Simulation summary

We ran HISS+SOC on the (11-20) surface of Pb3CdS2Se2 (No. 166) (thickness t = 8.3 Å) (remark: doubtful: it includes the strain energy of another functional's geometry) and found that its surface energy is 0.2 J/m².
When a chlorine-for-sulfur substitution (ClS) in low-temperature GeS2 (No. 43) (16b site (0.09, 0.27, 0.41), under growth conditions most favorable to the defect) is calculated with r2SCAN+rVV10 with HSE06 band edges, the formation energy with Fermi level at valence band top (charge +1) is -0.83 eV, the formation energy with Fermi level at valence band top (charge 0) is 1.03 eV and the formation energy with Fermi level at valence band top (charge -1) is 3.28 eV.
When conduction electrons in AgIn2SbTe2 (No. 36) is calculated with HSE06 with spin–orbit coupling, the highest power factor over relaxation time (300 K) is 3.0 ×10¹⁰ W/(m K² s), the highest power factor over relaxation time (600 K) is 17 ×10¹⁰ W/(m K² s) and the highest power factor over relaxation time (900 K) is 36 ×10¹⁰ W/(m K² s).
When Ag2Au3Al (No. 65) is calculated with DFT-r2SCAN, the interband ε2 (3 eV) is 4.9 and the interband ε2 (5 eV) is 4.1.
We ran r2SCAN+rVV10 on CoAl(110) on top of YB2(10−11) and found that its work of separation is 2.98 J/m², its work of adhesion (at most twice the metal's surface energy) is 2.98 J/m², its contact angle is 83 degrees and its spacing is 1.81 Å.
We ran DFT-r2SCAN on Y6Mn2Ga (No. 71) and found that its electrons per atom (filled shells, Ga 4p) is 2.6 and its band centre from the Fermi level (filled shells, Ga 4p) is -1.62 eV.
When hexagonal MnPtGa (P63/mmc) is calculated with DFT-r2SCAN, the ratio of the second-greatest to the greatest of the three principal plasma energies is 0.94, the share of sunlight that a flat surface absorbs is 37 %, the transmittance of daylight through a film 10 nm thick is 30 %, the plasmonic quality −ε1/ε2 at 633 nm is 0.16, the reflectance at 633 nm is 51 % and the contrast of the reflectance between polarisations at 633 nm is 10 points.
When NbCo8 (No. 139) is calculated with DFT-r2SCAN, the unscreened plasma energy of free electrons is 3.94 eV, the least unscreened plasma energy over polarisations is 3.55 eV, the lowest plasmon is 12.50 eV, the sunlight absorbed by an opaque piece is 36 %, the daylight through a 10 nm film is 15 % and the width of hyperbolic range is 0.00 eV.
We ran MS1 on neutral lithium on the zinc site (LiZn) in Li4ZnN2 (No. 166) (cell size N_atoms = 28) (remark: doubtful: the moment doesn't fit the electron count, so bands are partly filled on this k-mesh) and found that its net spin moment of the cell is 0.711 μB and its largest spin moment on one atom is 0.138 μB.
We ran r2SCAN+rVV10 on WCl6 (P-3m1) and found that its energy above hull is 0.0 meV/atom, its cohesive energy is 3.44 eV/atom, its density is 3.74 g/cm³ and its formation energy with spin-orbit coupling is -1.112 eV/atom. In experiments on WCl6 (P-3m1), the density is 3.52 g/cm³. In experiments on WCl6 (R-3), the formation enthalpy is -0.88 eV/atom (298 K).
We ran DFT-PBEsol on ZnRh2NiC (No. 123) and found that its formation energy is -0.1 eV per atom.
When conduction electrons in Cu2WS4 (No. 111) is calculated with r2SCAN with spin–orbit coupling, the Seebeck coefficient at 300 K (doping 1e+18 per cm³) is -577 μV/K, the Seebeck coefficient at 300 K (doping 1e+19 per cm³) is -380 μV/K, the Seebeck coefficient at 300 K (doping 1e+20 per cm³) is -190 μV/K and the Seebeck coefficient at 300 K (doping 1e+21 per cm³) is -64 μV/K.
When CaGaGe (P63/mmc) is calculated with DFT-r2SCAN, the permittivity at 633 nm (ε1) is 12 and the permittivity at 633 nm (ε2) is 20.
We ran DFT-r2SCAN on Ni2Pd9Zn (P4/mmm) and found that its cohesive energy is 4.06 eV/atom and its density is 11.14 g/cm³.
When Mg14FeCrO16 (No. 47) is calculated with r2SCAN+U, the energy above hull is 59 meV/atom and the density is 3.86 g/cm³.
We ran LC-ωPBE+SOC on K2CaPbBr6 (No. 146) and found that its lowest optical phonon at the zone centre (negative if imaginary) is 39.00 cm⁻¹.